| Formula | Symmetry | Theory | Result |
|---|---|---|---|
| triclinic C₁₄H₁₆Cl₂PtS₂ | No. 2 | r2SCAN+rVV10 shifted to the HSE06 gap | refractive index at 589 nm (at 34° from a) 1.78; refractive index at 589 nm (at 35° from b) 1.91; refractive index at 589 nm (at 55° from c) 2.01 |
| tetragonal Ca₂CuFeO₃S | No. 129 | r2SCAN shifted to the HSE06 gap | refractive index at 589 nm (across c) 2.44; refractive index at 589 nm (along c) 2.31 |
| rhombohedral Ba₄US₆ | No. 167 | r2SCAN+rVV10 shifted to the HSE06 gap | refractive index at 589 nm (across c) 2.21; refractive index at 589 nm (along c) 2.26 |
| tetragonal ZnGa₂SiAs₄ | No. 121 | r2SCAN shifted to the HSE06 gap | refractive index at 589 nm (across c) 3.73; refractive index at 589 nm (along c) 3.78 |